First-principles data

When Al on In's site in In7AlAs8 (F-43m) (site 4a at 0 0 0, in the growth that favours it most) is calculated with r2SCAN+rVV10 with HSE06 band edges, the formation energy with Fermi level at valence band top (charge 0) is -0.04 eV.